First-principles data

[PBEsol] ordered GaP0.5Sb0.5 in P-4m2: conventional cell volume = 96.21 Å³, number of atoms in the cell = 4
[r2SCAN] AsCa4OSb in I4mm: unit cell volume (14 atoms) = 340.2 Å³
[r2SCAN] HgMg3S2Te2 in P3m1: conventional cell volume = 227.3 Å³, number of formula units Z = 1
[PET-OMat-S (machine-learned potential)] Ag2CdS4Ti in I-4: cell volume (Z = 2) = 381.1 Å³, volume per atom = 23.82 Å³
[r2SCAN] TlZrTe2 in P63/mmc: unit cell volume (Z = 2) = 245.7 Å³
[PET-MAD-S 1.6 (machine-learned potential)] Al2Te3 in Imm2: conventional cell volume = 324.4 Å³, number of atoms in the cell = 10, volume per atom = 32.44 Å³
[r2SCAN] ordered In0.5Ga0.5As in P3m1: cell volume V (8 atoms) = 204.8 Å³, volume per atom = 25.60 Å³
[PET-MAD-S 1.6 (machine-learned potential)] MoO9W2 in Cmmm: cell volume (24 atoms) = 357.5 Å³
[r2SCAN] C10CaThY6 in Pm: unit-cell volume = 592.9 Å³, number of atoms in the cell = 36
[r2SCAN+rVV10] Li12Cu10Te11 in C2: cell volume V = 1238 Å³, number of atoms in the cell = 66
[PBE] HfVO4 in I41md: conventional cell volume = 273.8 Å³, number of formula units Z = 4, volume per atom = 11.41 Å³
[r2SCAN] VGeSb in P4/nmm: cell volume (6 atoms) = 103.7 Å³
[rigid-ion Morse (force field)] O6Sr2TiZr in Fm-3m: unit cell volume (40 atoms) = 525.8 Å³, volume per atom = 13.15 Å³
[HSE06] strontium sulphate in Cmcm: unit cell volume (24 atoms) = 353.5 Å³, volume per atom = 14.73 Å³
[optPBE-vdW] Si3C2Ge in Cm: volume of the unit cell (12 atoms) = 172.7 Å³
[PBE+D3(BJ)] SnSSe in P3m1: cell volume V (6 atoms) = 143.7 Å³